DD-r2SCANH with spin-orbit coupling gives Bi2O2S (space group Pnnm) a smallest vertical gap relative to the band gap Eg, both from DD-r2SCANH of 0.44 eV.